A H interstitial defect in Ni$_{6}$IrIn (Fm$\bar{3}$m, no. 225) was studied in r²SCAN, where its binding energy (BE) of one additional H atom equals 0.04 eV, its effective volume of one added hydrogen atom equals 2.0 Å³ and its decrease in total magnetic moment on adding one H atom equals -0.22 μ_B.